DFT results

Calculations on zinc silicate phase II with HSE06 with spin-orbit coupling where it matters, averaged at 300 K, over all directions yield an average hole effective mass (HSE06) of 5.30 m0.